Cs2NaMo3F12 (R-3m)
functional: r2SCAN+U
m* of holes parallel to the (001) plane: 5.0 m0
hole effective mass along the c axis: 36 m0

K2NiIO6 (C2/m)
functional: r2SCAN meta-GGA
hole effective mass along the b axis: 29 m0